Simulation summary

Ba2MgInAu4Zn4 (space group C2/m, no. 12) was studied in r2SCAN+D4, where its calculated electronic band gap equals 0.00 eV. Nb4Cr2Si5 (space group Ibam, no. 72) was studied in r2SCAN, where its DOS at E_F equals 0.56 per eV per atom. Within r2SCAN0, pyrochlore scandium disilicate (space group Fd-3m, no. 227) is found to have a low-frequency dielectric constant of 20.0. Within r2SCAN, the TbCoC2 (100) surface (space group Amm2, no. 38) (top layer half a plane of Tb, then CoC2) is found to have an out-of-plane displacement of outer terbium atoms (positive away from the slab centre) of -0.32 Å. SmZrF7 (space group P2_1, no. 4) was studied in r2SCAN, where its Zr–F nearest-neighbor distance equals 2.01 Å and its Sm–F nearest-neighbor distance equals 2.23 Å. Co5Cr3O16 (space group Cm, no. 8) was studied in r2SCAN+U, where its DOS at E_F equals 0.14 per eV per atom. Within r2SCAN+U+rVV10, Fe2OsCl8 (space group P1, no. 1) is found to have an energy above the hull (EAH) of 26 meV atom⁻¹, a density of 3.84 g/cm3 and a ΔE_f with SOC of -0.907 eV per atom. Sr8TlIn2 (space group C2/m, no. 12) was studied in r2SCAN, where its DOS at E_F equals 0.30 per eV per atom. CuMgNiF6 (space group P4_2nm, no. 102) was studied in HSE06, where its maximum absolute site-projected moment within Ni spheres equals 1.75 μB and its maximum absolute site-projected moment within Cu spheres equals 0.85 μB. Within r2SCAN, Ti4RhIr3 (space group I4/mmm) is found to have an unscreened free-electron (Drude) plasma energy of 5.30 eV, a minimum unscreened plasma energy over polarizations of 4.74 eV, a lowest-energy plasmon of 13.23 eV, an absorptance averaged over the solar spectrum in the opaque limit of 42 %, a visible transmittance T_vis at a film thickness of 10 nm of 15 % and a hyperbolic window width of 0.00 eV. Within r2SCAN with HSE06 band edges, Si_As in chalcopyrite cadmium silicon arsenide is found to have a zero-phonon line (ZPL) for electron capture at q = 0 of 1.06 eV, a relaxation energy for electron capture in charge state 0 of 0.12 eV, an avg. phonon energy (e⁻ capture at q = 0) of 31 meV, a lower bound on the HR factor for electron capture at charge 0 of 4.0, a classical energy barrier to non-radiative electron capture by the defect in charge state 0 of 1.80 eV and a peak emission energy E_em for electron capture at charge 0 (if radiative) of 0.94 eV. Within r2SCAN, Eu2W3O12 (space group C2/c) is found to have an oxygen 2p occupation number per atom of 4.8 and a centroid of the occupied O 2p PDOS (E_VBM = 0) of -2.22 eV. Within LDA, Cd_In (site 1 of 2) in In4GaAl3Sb8 (space group R3m, no. 160) (sublattice concentration 1/8) (remark: doubtful: it includes the strain energy of another functional's geometry) is found to have a substitution energy E_sub of 0.51 eV. Within r2SCAN, barium oxalate (BaC2O4) (space group P-1, no. 2) is found to have an electron effective mass m* of 3.80 m_0. P-type conduction in stannite Ag2CdGeSe4 was studied in r2SCAN + SOC (remark: The undoped crystal's own electrons and holes change the coefficient by 10 μV/K or more up to 10¹⁹ per cm³ at 600 K and up to 10²⁰ at 900 K, and the second set's often at heavier doping and lower temperature too. Those values, of which some even have their sign reversed, hang on the gap, and on giving electrons and holes the same relaxation time. r2SCAN usually makes a gap too narrow. HSE06 gives these bands a gap of 0.81 eV), where its thermopower at 900 K for a doping level of 1e+18 cm⁻³ equals -114 μV/K, its thermopower at 900 K for a doping level of 1e+19 cm⁻³ equals 51 μV/K, its thermopower at 900 K for a doping level of 1e+20 cm⁻³ equals 321 μV/K and its thermopower at 900 K for a doping level of 1e+21 cm⁻³ equals 164 μV/K. Within r2SCAN + SOC, electron carriers in Cu2MgSiSe3S (space group Cm, no. 8) is found to have a thermopower at 900 K for a doping level of 1e+18 cm⁻³ of -447 μV/K, a thermopower at 900 K for a doping level of 1e+19 cm⁻³ of -257 μV/K and a thermopower at 900 K for a doping level of 1e+20 cm⁻³ of -127 μV/K.